First-principles data

compound & space group & method & result \\
\hline
CuTlIn3 & P4/nmm, no. 129 & DFT-r2SCAN & unit-cell volume 242.2 Å³; number of formula units Z 2; volume per atom 24.22 Å³ \\
B2 TiZn & Pm-3m, no. 221 & DFT-r2SCAN & unit-cell volume 30.53 Å³; number of atoms in the cell 2; volume per atom 15.27 Å³ \\
Nb4P3N & R3m, no. 160 & r2SCAN+rVV10 & unit cell volume (hexagonal axes) 697.0 Å³; number of atoms in the cell 48; volume per atom 14.52 Å³ \\
La12Ce4OTe31 & Cm & DFT-r2SCAN & conventional cell volume (96 atoms) 3114 Å³ \\
Li3NbS2Se2 & Cmm2 & vdW-DF-C09 & unit cell volume 458.9 Å³; number of atoms in the cell 16; volume per atom 28.68 Å³ \\
SiGe2N4 & P21/m, no. 11 & PET-OMAD-S (machine-learned potential) & unit-cell volume (14 atoms) 163.9 Å³ \\
MgYAu2 & P4/mmm, no. 123 & MS0 & unit-cell volume (4 atoms) 79.89 Å³ \\
ZrNiGe & Pnma, no. 62 & DFT-PBE & volume of the conventional unit cell 189.6 Å³; number of atoms in the cell 12 \\
PdAl3Bi3 & I4mm, no. 107 & DFT-PBEsol & volume of the conventional unit cell (14 atoms) 306.8 Å³ \\
half-Heusler MgCuSb & F-43m, no. 216 & PET-OMAD-S (machine-learned potential) & conventional cell volume 233.8 Å³; number of atoms in the cell 12 \\
ScAgF4 & P4/mmm, no. 123 & WC & conventional cell volume (Z = 1) 74.97 Å³ \\
CdHg3S4 & P-43m, no. 215 & PET-MAD-S 1.6 (machine-learned potential) & cell volume V (8 atoms) 207.7 Å³ \\
NbH3As2O9 & Cc, no. 9 & DFT-r2SCAN & unit-cell volume 702.0 Å³; number of atoms in the cell 60; volume per atom 11.70 Å³ \\
CsAlS2 & C2/c & DFT-HSE06 & volume of the unit cell 510.6 Å³; number of atoms in the cell 16 \\
PbCdSeTe & R3m, no. 160 & DFT-PBEsol & unit cell volume (hexagonal axes, 12 atoms) 331.3 Å³ \\
La5Ag & P4/mmm & r2SCAN+rVV10 & unit cell volume (6 atoms) 194.7 Å³ \\
Ge2SeTe & Pmm2 & PET-OMat-S (machine-learned potential) & volume of the conventional unit cell 104.7 Å³; number of formula units Z 1 \\
CaAgGaSb2 & P3m1, no. 156 & DFT-PBEsol & conventional cell volume 130.6 Å³; number of formula units Z 1; volume per atom 26.13 Å³ \\
Ag2Al2SeS3 & C2, no. 5 & DFT-r2SCAN & conventional cell volume (16 atoms) 351.5 Å³ \\
Tl2Ge2O7 & C2/m, no. 12 & DFT-r2SCAN & cell volume V (Z = 2) 304.3 Å³ \\
MgBe7S5Se3 & P3m1 & r2SCAN0+SOC & volume of the unit cell (Z = 1) 260.2 Å³ \\
ZnIn2SeS3 & Cm & SevenNet-0 (machine-learned potential) & cell volume 366.7 Å³; number of atoms in the cell 14; volume per atom 26.19 Å³ \\
NaBS2O8 & P-4, no. 81 & DFT-r2SCAN & volume of the unit cell (12 atoms) 143.5 Å³; volume per atom 11.96 Å³ \\
L12-ordered Au3Ag & - & EAM (force field) & volume of the conventional unit cell (4 atoms) 67.21 Å³ \\
Rb3KC4O4 & Amm2, no. 38 & SevenNet-0 (machine-learned potential) & conventional cell volume 534.0 Å³; number of atoms in the cell 24; volume per atom 22.25 Å³ \\
AuCuIn4 & P4/mmm, no. 123 & mBEEF & unit-cell volume 131.7 Å³; number of formula units Z 1; volume per atom 21.96 Å³ \\
NbMoC2 & R-3m, no. 166 & DFT-r2SCAN & unit-cell volume (hexagonal axes, 24 atoms) 257.0 Å³ \\
zinc-blende GaN & F-43m, no. 216 & DFT-PBEsol & unit cell volume (8 atoms) 90.89 Å³; volume per atom 11.36 Å³ \\
BaAu6Ga & R-3m, no. 166 & DFT-r2SCAN & unit cell volume (hexagonal axes) 542.6 Å³; number of formula units Z 3; volume per atom 22.61 Å³ \\
LaPt5 & P6/mmm & SevenNet-l3i5 (machine-learned potential) & conventional cell volume (Z = 1) 114.7 Å³ \\
NaLi3Be2Te3S & Cm, no. 8 & HISS & unit cell volume 426.0 Å³; number of formula units Z 2 \\
Mn3Rh4Sb & I4/mmm, no. 139 & DFT-r2SCAN & unit cell volume 234.9 Å³; number of formula units Z 2; volume per atom 14.68 Å³ \\